First-principles data

DFT-r2SCAN predicts that orthorhombic Li<sub>2</sub>Mg<sub>2</sub>HgCd<sub>5</sub> (#38) has a unit cell volume of 396.0 Å³, a number of formula units Z of 2 and a volume per atom of 19.80 Å³.
r²SCAN+rVV10 predicts that tetragonal PbTaO<sub>4</sub> (#122) has a unit cell volume of 672.5 Å³ and a number of formula units Z of 8.
PET-OMAD-S (machine-learned potential) gives orthorhombic Sc<sub>2</sub>Zn<sub>3</sub>Si (#69) a unit cell volume (48 atoms) of 784.8 Å³.
DFT-PBEsol gives monoclinic Al<sub>5</sub>GaPBi<sub>2</sub>Sb<sub>3</sub> (#8) a unit cell volume of 680.6 Å³ and a number of atoms in the cell of 24.
r²SCAN+rVV10 predicts that norbergite-type Al<sub>3</sub>BO<sub>6</sub> has a unit cell volume (Z = 4) of 328.8 Å³.
PBE+U predicts that tetragonal Hg<sub>2</sub>SeTe (#115) has a unit cell volume of 135.3 Å³ and a number of atoms in the cell of 4.
DFT-PBEsol gives cubic SrAuBi (#216) a unit cell volume of 351.9 Å³, a number of formula units Z of 4 and a volume per atom of 29.32 Å³.
DFT-PBEsol gives alpha-Sn (Fd-3m) a unit cell volume (8 atoms) of 279.3 Å³ and a volume per atom of 34.91 Å³.
DFT (LDA) gives tetragonal Pb<sub>2</sub>SSe (#141) a unit cell volume of 426.9 Å³, a number of formula units Z of 4 and a volume per atom of 26.68 Å³.
MACE-MPA-0+D3(BJ) (machine-learned potential) gives monoclinic HfZrTi<sub>2</sub>O<sub>8</sub> (#8) a unit cell volume of 315.1 Å³, a number of atoms in the cell of 24 and a volume per atom of 13.13 Å³.
HISS+SOC gives tetragonal SiSeS (#127) a unit cell volume of 232.2 Å³ and a number of formula units Z of 4.
SevenNet-0 (machine-learned potential) gives FeCd2 (Cmcm) a unit cell volume (Z = 4) of 216.5 Å³.
rSCAN gives RhPt (Pmmn) a unit cell volume of 58.15 Å³, a number of atoms in the cell of 4 and a volume per atom of 14.54 Å³.
PET-OMat-S (machine-learned potential) predicts that tetragonal Ca<sub>4</sub>AgAu<sub>3</sub>Pb<sub>8</sub> (#121) (remark: doubtful: it relaxed to a cell whose proportions differ from the given one's by over 8%) has a unit cell volume of 873.6 Å³ and a number of atoms in the cell of 32.
DFT-r2SCAN gives tetragonal Ti<sub>6</sub>MoWCo<sub>4</sub> (#139) a unit cell volume of 333.6 Å³ and a number of formula units Z of 2.
DFT-r2SCAN gives orthorhombic Mn<sub>16</sub>Ge<sub>3</sub>SbTe<sub>8</sub> (#65) a unit cell volume of 1416 Å³ and a number of atoms in the cell of 56.